Crystal  Space group  Method  Result
rhombohedral ordered GaP0.25Sb0.75  #160  DFT (PBEsol)  conventional cell volume (hexagonal axes, 24 atoms) 632.6 Å³
tetragonal Li2RuZr3  #123  r2SCAN+SOC  conventional cell volume 109.6 Å³; number of formula units Z 1
rock-salt GaP  #225  DFT (r2SCAN)  conventional cell volume 133.8 Å³; number of atoms in the cell 8
cubic CdO  #225  r2SCAN+D4  conventional cell volume (Z = 4) 103.3 Å³
trigonal LaRbSi2Te2O12  #147  r2SCAN+rVV10  conventional cell volume 244.6 Å³; number of formula units Z 1
AuGa4Se7  Pmn21  r2SCAN+rVV10  conventional cell volume (Z = 2) 655.7 Å³
hexagonal Ni3Co3Fe  #176  DFT (r2SCAN)  conventional cell volume 150.1 Å³; number of formula units Z 2
Cr3Si-type AlMo3  -  PET-MAD-S 1.6 (machine-learned potential)  conventional cell volume 121.9 Å³; number of atoms in the cell 8